Simulation summary

Task: estimate the G0W0+BSE result for BaBO$_{3}$ (P1) (at 3 GPa).
Answer: E$_{b}$^exc of the direct-exciton ground state 3.065 eV and RI at 589 nm (incl. excitons) 1.793

Task: estimate the r2SCAN+U shifted to the HSE06 gap result for HgV$_{2}$(P$_{2}$O$_{7}$)$_{2}$ (P-1).
Answer: computed absorption onset energy minus bandgap 0.21 eV, direct optical absorption onset E$_{onset}$ at 10 μm⁻¹ 3.85 eV, α$_{dir}$(589 nm) 0.00 per μm and ideal solar cell efficiency for a 0.5 μm thick absorber with direct absorption only 6.1 %

Task: estimate the r²SCAN result for Pu$_{6}$ZrO$_{12}$ (R-3).
Answer: mass density 10.38 g/cm3, energy above the convex hull of competing phases -8 meV/atom, atomisation energy per atom 6.69 eV per atom and density of states at the Fermi energy 0.92 per eV per atom

Q: What does r²SCAN give for Ta$_{2}$Nb$_{5}$ (I4/mmm)?
A: The B$_{0}$ is 183 GPa.

Task: estimate the r²SCAN result for Sc$_{3}$Zr$_{3}$In (P6$_{3}$/m).
Answer: electron population outside the atomic regions per formula unit 0.03

Q: What does HSE06 give for Ca$_{3}$AsP$_{2}$ (P-62m)?
A: The computed VBM–CBM gap is 0.91 eV.

Task: estimate the r2SCAN+rVV10 result for SrZrSe3 (Pnma) (at 600 K).
Answer: median speed of heat-carrying phonons along the highest-κ direction 1.6 km s⁻¹ and median relaxation time of heat-carrying phonons along the highest-κ direction 2.0 ps

Q: What does r2SCAN+D3(BJ) give for Hf$_{3}$Se$_{2}$ (I4/mmm) (+1% uniaxial strain along [110])?
A: The average strain perpendicular to the loading direction is -0.260 %.

Q: What does HSE06+D3(BJ) give for C$_{6}$H$_{10}$S$_{6}$ (C2) (at 6 GPa)?
A: The computed lowest direct bandgap is 2.311 eV.

Task: estimate the optB88-vdW result for MgAu$_{2}$ZnSn (P3m1) (on the lattice of MgAu2ZnAl).
Answer: DOS within ~0.2 eV of E$_{F}$ 0.180 states/eV per atom

Task: estimate the r²SCAN result for TaIr$_{2}$Pd (P4/mmm) (remark: metallic, and in good metals electrons carry most of the heat).
Answer: Pugh ratio (K/G) 1.94, longitudinal elastic wave velocity (v$_{l}$) 5.26 km s⁻¹, shear-wave speed c$_{s}$ 2.91 km s⁻¹, average sound velocity 3.24 km s⁻¹, characteristic Debye temperature Θ 392 K and minimum lattice thermal conductivity κ$_{min}$ 1.0 W/(m K)

Q: What does r²SCAN give for Tb$_{3}$ONSe$_{2}$ (C2/m) (at 600 K)?
A: The median free path ℓ of the phonons that carry heat is 13 nm, the median phonon group velocity (heat-carrying modes) is 2.1 km s⁻¹ and the median relaxation time τ of the heat carriers is 6.3 ps.

Q: What does r²SCAN give for antiperovskite Ca3BiN (Pm-3m)?
A: The conduction-band effective mass is 0.28 m₀.

Q: What does PBEsol give for the neutral In vacancy (site 2 of 2) in InGaAlSb$_{3}$ (P3m1) (36-atom cell, from the pure elements) (remark: doubtful)?
A: The formation energy E$_{f}$ is 1.69 eV.

Q: What does LDA (VWN) give for Y$_{3}$Hg$_{2}$In (P4/mmm)?
A: The computed VBM–CBM gap is 0.00 eV.

Task: estimate the LDA result for ordered Sn$_{0.5}$Si$_{0.25}$Ge$_{0.25}$O$_{2}$ (I-4m2).
Answer: volume per atom 11.0 Å3/atom

Q: What does r²SCAN give for Pd5B2 on Si(001)?
A: The interface energy E$_{int}$ is 0.11 J m-2.

Q: What does r2SCAN+U give for grattarolaite (Fe3O3(PO4)) (R3m)?
A: The mean Bader effective charge Q$_{B}$ of Fe is 1.95 e, the mean Bader effective charge Q$_{B}$ of P is 3.90 e and the mean Bader effective charge Q$_{B}$ of O is -1.39 e.

Q: What does r²SCAN give for CdAl$_{4}$As$_{4}$S (R3m)?
A: The vibrational free energy at 50 K is 42 meV/atom, the vibrational free energy at 100 K is 39 meV/atom, the vibrational free energy at 200 K is 23 meV/atom, the vibrational free energy at 298 K is -2 meV/atom, the vibrational free energy at 600 K is -119 meV/atom and the vibrational free energy at 1000 K is -333 meV/atom.

Q: What does r²SCAN give for GaGeP (P3m1)?
A: The m$_{h}$* (harmonic average over directions) is 0.151 m₀ and the 50th-percentile optical transition energy is 4.278 eV.

Task: estimate the HSE06 result for Zr substituting for Ti in TiPt$_{5}$P (P4/mmm) (1 in 4).
Answer: DOS within ~0.4 eV of E$_{F}$ 0.380 states/eV per atom

Task: estimate the r²SCAN result for Ti$_{3}$VRu$_{8}$Ge$_{3}$Si (Pm-3m).
Answer: B$_{0}$ 252 GPa

Q: What does r²SCAN give for YAg$_{7}$F$_{12}$ (P-1)?
A: The log-log slope of magnetic moment versus volume is -0.17 and the bulk modulus is 22.1 GPa.

Q: What does r²SCAN give for Ag2Au3F6 (R-3c)?
A: The absorption cross section per unit volume of a small sphere in water from 400 to 700 nm is 4.5 μm²/μm³ and the absorption cross section per unit volume of a small sphere in water from 700 to 1350 nm is 15 μm²/μm³.